Computed values

Calculations on YbB$_6$ (space group Pm-3m, No. 221) with revPBE yield a cell volume (Z = 1) of 71.40 Å³.

Calculations on Cs$_2$AgCuCl$_5$ (space group P4/mmm, No. 123) with r²SCAN yield a volume of the unit cell of 267.9 Å³, a number of atoms in the cell of 9 and a volume per atom of 29.77 Å³.

Calculations on Rb2UF8 (space group Imm2, no. 44) with r²SCAN yield a cell volume of 394.9 Å³ and a number of formula units Z of 2.

With r2SCAN+rVV10, we obtain for Rb$_3$Mo$_2$Cl$_9$ (space group R3m, No. 160) a unit cell volume (hexagonal axes, 42 atoms) of 1106 Å³.

With LDA, we obtain for Pb3HgSTe3 (space group R3m) a volume of the unit cell (hexagonal axes) of 687.6 Å³ and a number of atoms in the cell of 24.

Calculations on Ba$_2$YCoO$_5$ (space group P2$_1$/c, No. 14) with r²SCAN yield a unit cell volume (36 atoms) of 595.8 Å³.

Calculations on thenardite-type Ag$_2$SO$_4$ with r²SCAN yield a unit cell volume of 766.2 Å³ and a number of atoms in the cell of 56.

Calculations on Cd$_5$S$_3$SeTe (space group Imm2, No. 44) with r²SCAN yield a cell volume V of 558.3 Å³ and a number of formula units Z of 2.